compound & symmetry & system & functional & result \\
\hline
cubic inverse perovskite Ca$_{3}$GeO & - & nitrogen substitutional on germanium, in the growth that favours it most & r2SCAN with HSE06 band edges & ΔE$_{f}$(q = +1) with the Fermi energy at the VBM 2.64 eV; ΔE$_{f}$(q = 0) with the Fermi energy at the VBM 2.94 eV; ΔE$_{f}$(q = -1) with the Fermi energy at the VBM 3.72 eV \\
RbTi$_{2}$Br$_{9}$ & P2/c, No. 13 & gallium substitutional on titanium, in equilibrium with the phases into which the crystal would decompose & r2SCAN+rVV10 with HSE06 band edges & ΔE$_{f}$(q = +1) with the Fermi energy at the VBM 2.93 eV; ΔE$_{f}$(q = 0) with the Fermi energy at the VBM 2.05 eV; ΔE$_{f}$(q = -1) with the Fermi energy at the VBM 3.05 eV \\
baddeleyite-type TiO$_{2}$ & - & vanadium substitutional on titanium, in the growth that favours it most & r2SCAN with HSE06 band edges & ΔE$_{f}$(q = +1) with the Fermi energy at the VBM -1.53 eV; ΔE$_{f}$(q = 0) with the Fermi energy at the VBM 0.45 eV; ΔE$_{f}$(q = -1) with the Fermi energy at the VBM 3.02 eV \\
Sr2Bi2O2S3 & C2/m & Pb on Bi's site, in the growth that favours it most & r2SCAN with HSE06 band edges & ΔE$_{f}$(q = +1) with the Fermi energy at the VBM 1.24 eV; ΔE$_{f}$(q = -1) with the Fermi energy at the VBM 1.44 eV \\